[r²SCAN] Mg2Ni3Si5 (space group Cmc2_1, orthorhombic): unscreened plasma energy of free electrons = 3.93 eV, least unscreened plasma energy over polarisations = 2.32 eV, lowest plasmon = 18.93 eV, sunlight absorbed by an opaque piece = 41 %, daylight through a 10 nm film = 21 %, width of hyperbolic range = 0.00 eV
[r²SCAN] LiYPb2 (space group P4/mmm, tetragonal): unscreened plasma energy of free electrons = 5.34 eV, least unscreened plasma energy over polarisations = 4.57 eV, lowest plasmon = 12.73 eV, plasmonic quality −ε1/ε2 at 633 nm = 0.72, sunlight absorbed by an opaque piece = 33 %, daylight through a 10 nm film = 33 %
[r2SCAN+rVV10] In2GaBi (space group P2_1/m, monoclinic): unscreened plasma energy of free electrons = 6.97 eV, least unscreened plasma energy over polarisations = 6.39 eV, lowest plasmon = 12.26 eV, plasmonic quality −ε1/ε2 at 633 nm = 1.5, sunlight absorbed by an opaque piece = 15 %, daylight through a 10 nm film = 13 %
[r²SCAN] Au5Zn4Sn (space group P4/mmm): unscreened plasma energy of free electrons = 7.25 eV, least unscreened plasma energy over polarisations = 6.79 eV, lowest plasmon = 11.65 eV, plasmonic quality −ε1/ε2 at 633 nm = 1.2, sunlight absorbed by an opaque piece = 18 %, daylight through a 10 nm film = 17 %
[r²SCAN] Y3Pd4Ge4 (space group Immm, orthorhombic): unscreened plasma energy of free electrons = 4.04 eV, least unscreened plasma energy over polarisations = 3.79 eV, lowest plasmon = 14.88 eV, plasmonic quality −ε1/ε2 at 633 nm = 0.25, sunlight absorbed by an opaque piece = 44 %, daylight through a 10 nm film = 46 %
[r²SCAN] Sr3Sn2Si2 (space group Immm, orthorhombic): unscreened plasma energy of free electrons = 3.27 eV, least unscreened plasma energy over polarisations = 2.35 eV, lowest plasmon = 12.10 eV, sunlight absorbed by an opaque piece = 57 %, daylight through a 10 nm film = 44 %, width of hyperbolic range = 0.00 eV
[r²SCAN] CrMnRhZn (space group F-43m, cubic): unscreened plasma energy of free electrons = 4.62 eV, lowest plasmon = 9.05 eV, plasmonic quality −ε1/ε2 at 633 nm = 0.05, sunlight absorbed by an opaque piece = 44 %, daylight through a 10 nm film = 29 %, mean interband ε2 from 800 to 2500 nm = 30
[r²SCAN] Ni5Zn2As (space group I4/mmm): unscreened plasma energy of free electrons = 4.12 eV, least unscreened plasma energy over polarisations = 3.98 eV, lowest plasmon = 17.21 eV, plasmonic quality −ε1/ε2 at 633 nm = 0.56, sunlight absorbed by an opaque piece = 37 %, daylight through a 10 nm film = 29 %
[r²SCAN] ZrRhPtCu (space group Pmmm, orthorhombic): unscreened plasma energy of free electrons = 3.02 eV, least unscreened plasma energy over polarisations = 2.91 eV, lowest plasmon = 13.49 eV, sunlight absorbed by an opaque piece = 43 %, daylight through a 10 nm film = 9 %, width of hyperbolic range = 0.00 eV
[r²SCAN] YZr2Zn2 (space group Cmcm): unscreened plasma energy of free electrons = 2.48 eV, least unscreened plasma energy over polarisations = 1.70 eV, lowest plasmon = 14.47 eV, sunlight absorbed by an opaque piece = 43 %, daylight through a 10 nm film = 20 %, width of hyperbolic range = 0.00 eV
[r²SCAN] LaRuIn4 (space group Cmcm, orthorhombic): unscreened plasma energy of free electrons = 3.78 eV, least unscreened plasma energy over polarisations = 3.01 eV, lowest plasmon = 12.18 eV, plasmonic quality −ε1/ε2 at 633 nm = 0.10, sunlight absorbed by an opaque piece = 39 %, daylight through a 10 nm film = 22 %
[r²SCAN] Ba2CaMg9 (space group R-3m, rhombohedral): unscreened plasma energy of free electrons = 3.62 eV, least unscreened plasma energy over polarisations = 3.40 eV, lowest plasmon = 9.31 eV, plasmonic quality −ε1/ε2 at 633 nm = 0.82, sunlight absorbed by an opaque piece = 27 %, daylight through a 10 nm film = 33 %
[r²SCAN] ScHf2Si2 (space group P4/mbm, tetragonal): unscreened plasma energy of free electrons = 2.84 eV, least unscreened plasma energy over polarisations = 2.78 eV, lowest plasmon = 17.67 eV, sunlight absorbed by an opaque piece = 48 %, daylight through a 10 nm film = 24 %, width of hyperbolic range = 0.00 eV
[r²SCAN] AgAuGa (space group P-6m2, hexagonal): unscreened plasma energy of free electrons = 7.27 eV, least unscreened plasma energy over polarisations = 6.35 eV, lowest plasmon = 12.28 eV, plasmonic quality −ε1/ε2 at 633 nm = 0.89, sunlight absorbed by an opaque piece = 24 %, daylight through a 10 nm film = 21 %
[r²SCAN] HfTiSbP (space group P-3m1, trigonal): unscreened plasma energy of free electrons = 2.40 eV, least unscreened plasma energy over polarisations = 2.10 eV, lowest plasmon = 18.63 eV, sunlight absorbed by an opaque piece = 48 %, daylight through a 10 nm film = 28 %, width of hyperbolic range = 0.00 eV
[r²SCAN] La2Pt2Ge (space group Immm, orthorhombic): unscreened plasma energy of free electrons = 3.11 eV, least unscreened plasma energy over polarisations = 2.61 eV, lowest plasmon = 12.41 eV, sunlight absorbed by an opaque piece = 47 %, daylight through a 10 nm film = 24 %, width of hyperbolic range = 0.00 eV
[r²SCAN] Ba2Pd4SnGe3 (space group P-4m2, tetragonal): unscreened plasma energy of free electrons = 4.25 eV, least unscreened plasma energy over polarisations = 2.58 eV, lowest plasmon = 12.04 eV, plasmonic quality −ε1/ε2 at 633 nm = 0.89, sunlight absorbed by an opaque piece = 36 %, daylight through a 10 nm film = 43 %
[r²SCAN] Y3IrPd2 (space group Cmmm, orthorhombic): unscreened plasma energy of free electrons = 5.18 eV, least unscreened plasma energy over polarisations = 5.03 eV, lowest plasmon = 11.25 eV, plasmonic quality −ε1/ε2 at 633 nm = 0.57, sunlight absorbed by an opaque piece = 39 %, daylight through a 10 nm film = 44 %
[r²SCAN] Ba2PdCmO6 (space group Fm-3m, cubic): unscreened plasma energy of free electrons = 2.32 eV, lowest plasmon = 12.13 eV, sunlight absorbed by an opaque piece = 70 %, daylight through a 10 nm film = 82 %, mean interband ε2 from 800 to 2500 nm = 6.3
[r²SCAN] ScIr3B4 (space group P6_3/m, hexagonal): unscreened plasma energy of free electrons = 2.02 eV, least unscreened plasma energy over polarisations = 1.82 eV, sunlight absorbed by an opaque piece = 51 %, daylight through a 10 nm film = 17 %, width of hyperbolic range = 0.00 eV, mean interband ε2 from 800 to 2500 nm = 16
[r²SCAN] DyPd2Ge (space group Pnma): unscreened plasma energy of free electrons = 2.37 eV, least unscreened plasma energy over polarisations = 1.95 eV, lowest plasmon = 13.37 eV, sunlight absorbed by an opaque piece = 46 %, daylight through a 10 nm film = 23 %, width of hyperbolic range = 0.00 eV
[r²SCAN] Rh2CrAl (space group Fm-3m, cubic): unscreened plasma energy of free electrons = 2.26 eV, lowest plasmon = 17.46 eV, plasmonic quality −ε1/ε2 at 633 nm = 0.05, sunlight absorbed by an opaque piece = 43 %, daylight through a 10 nm film = 18 %, mean interband ε2 from 800 to 2500 nm = 32
[r2SCAN+rVV10] La2Te5 (space group Cmcm, orthorhombic): unscreened plasma energy of free electrons = 5.38 eV, least unscreened plasma energy over polarisations = 0.08 eV, lowest plasmon = 15.52 eV, sunlight absorbed by an opaque piece = 47 %, width of hyperbolic range = 1.67 eV
[r2SCAN+rVV10] AuBiSb (space group C2): unscreened plasma energy of free electrons = 4.99 eV, least unscreened plasma energy over polarisations = 2.00 eV, lowest plasmon = 13.36 eV, plasmonic quality −ε1/ε2 at 633 nm = 0.04, sunlight absorbed by an opaque piece = 36 %, daylight through a 10 nm film = 17 %